According to r2SCAN+U, iron gold oxide (FeAuO4) [I4_1md] has an electron mass (in the ab plane) of 0.56 m_e and an electron mass (along c) of 1.0 m_e.
At the DFT-r2SCAN level, copper chromium sulfide (CuCrS2) [R3m] shows an electron mass (in the ab plane) of 1.6 m_e and an electron mass (along c) of 44 m_e.
According to DFT-r2SCAN, Cm4Se7S [P1] has an electron mass (at 3° from a) of 0.35 m_e, an electron mass (at 3° from b) of 0.41 m_e and an electron mass (along c) of 0.61 m_e.
According to r2SCAN+rVV10, C12H16N2OS [P-1] has an electron mass (at 4° from b) of 1.8 m_e, an electron mass (at 22° from [101]) of 11 m_e and an electron mass (at 7° from [10−1]) of 38 m_e.
At the DFT-r2SCAN level, barium chromium sulfide (BaCr4S7) [P2_1/c] shows an electron mass (along c) of 0.92 m_e and an electron mass (along b) of 9.7 m_e.
At the r2SCAN+rVV10 level, cesium yttrium zinc chloride (CsYZnCl6) [P312] shows an electron mass (in the ab plane) of 0.87 m_e and an electron mass (along c) of 1.8 m_e.
According to r2SCAN+rVV10, potassium cerium yttrium selenide (K3Ce2YSe6) [C2/m] has an electron mass (at 4° from a) of 8.4 m_e, an electron mass (along b) of 8.9 m_e and an electron mass (at 4° from the normal to the ab plane) of 13 m_e.
According to DFT-r2SCAN, Ca3Si2O7 [P2_1/c] has an electron mass (at 4° from a) of 0.54 m_e, an electron mass (along b) of 0.56 m_e and an electron mass (at 4° from the normal to the ab plane) of 0.57 m_e.
Measurements on SiC (6H, P63mc) find an electron mass of 0.42 m_e (in the basal plane, geometric mean of the M-Gamma and M-K masses) and an electron mass of 2 m_e (along c, M-L direction). According to DFT-r2SCAN, 33R-SiC has an electron mass (in the ab plane) of 0.35 m_e and an electron mass (along c) of 2.3 m_e.
According to DFT-r2SCAN, barium magnesium aluminum nitride (BaMg2Al2N4) [Cm] has an electron mass (along b) of 0.29 m_e, an electron mass (along c) of 1.8 m_e and an electron mass (normal to the bc plane) of 2.3 m_e.
At the r2SCAN+rVV10 level, Bi3AsTe6 [R3m] shows an electron mass (in the ab plane) of 0.25 m_e and an electron mass (along c) of 1.3 m_e.
At the DFT-r2SCAN level, rubidium potassium copper oxide (Rb2KCuO2) [Pnnm] shows an electron mass (along a) of 0.69 m_e, an electron mass (along b) of 0.79 m_e and an electron mass (along c) of 0.87 m_e.